{"compound": "In2PBi", "space_group": "#160", "method": "DFT-PBE", "conventional cell volume (hexagonal axes) [Å³]": 398.6, "number of atoms in the cell": 12}
{"compound": "ordered Ga0.6Al0.4P0.2As0.8", "space_group": "#160", "method": "DFT-HSE06", "conventional cell volume (hexagonal axes, 30 atoms) [Å³]": 672.6, "volume per atom [Å³]": 22.42}